With r2SCAN+rVV10 with HSE06 band edges, we obtain for an AuSn4(010) contact on monoclinic zirconia(11-1), coincidence cell 2 (remark: this method failed a lab check: a barrier's change between two metals on one substrate) a barrier height ΦBn of 1.24 eV and a barrier height ΦBp of 3.96 eV.

Calculations on Na3SnCl6 (sodium tin chloride) (R3) with r2SCAN+rVV10 yield an atomic volume of 25.2 A^3/atom.

Calculations on a neutral C interstitial in MnHfAs2 (P-3m1) (32-atom cell) with r²SCAN yield a maximum host-atom displacement Δr_max of 0.758 angstrom.

Calculations on Hg vacancy in Mg4HgS5 (R3m) with HSE06 (remark: further charges may be stable) yield a charge-state transition level (2+/0) referenced to the VBM of 0.42 eV, a charge-state transition level (2+/0) under the CBM of 1.86 eV, a charge-state transition level (0/2-) referenced to the VBM of 1.14 eV and a charge-state transition level (0/2-) under the CBM of 1.15 eV.

Calculations on Sr4SbI5 (C2/m) with r2SCAN+rVV10 yield a shear modulus of elasticity of 10 GPa and a Young's modulus E of 26 GPa.

Calculations on intermetallic Hf3NiRh2Al3 (P-62m) with r²SCAN yield an Im ε_inter at ħω = 3 eV of 17 and an Im ε_inter at ħω = 5 eV of 10.

With AM05, we obtain for intermetallic V2Co3Al (P4/mmm) a total magnetic moment per atom of 0.63 Bohr magnetons per atom.

Calculations on GeSe2 (Fdd2) with r²SCAN yield a refractive index for light polarized along the a axis of 2.524, an index of refraction for b-polarized light of 2.539 and a refractive index for light polarized along the c axis of 2.346. As measured, GeSe2 (phase not stated) has a refractive index of 3.32 (at 589 nm, greatest principal value).